Crystal; Symmetry; Method; Phonon entropy at 50 K [J/(mol K)]; Phonon entropy at 100 K [J/(mol K)]; Phonon entropy at 200 K [J/(mol K)]; Phonon entropy at 298 K [J/(mol K)]; Phonon entropy at 600 K [J/(mol K)]; Phonon entropy at 1000 K [J/(mol K)]
TiMn2Te6; C2/m; r²SCAN+rVV10; 68.4; 164.7; 297.0; 382.5; 536.4; 649.8